Calculated properties

Task: estimate the PBEsol result for B3As2Sb [Imm2].
Answer: volume of the conventional unit cell 179.6 Å³ and number of atoms in the cell 12